formula  space group  method  result
V2WCr3  Cmmm  MACE-MPA-0 (machine-learned potential)  unit-cell volume 156.8 Å³; number of atoms in the cell 12
AuPt2Ru  P4/mmm, #123  optPBE-vdW  unit-cell volume (Z = 1) 63.84 Å³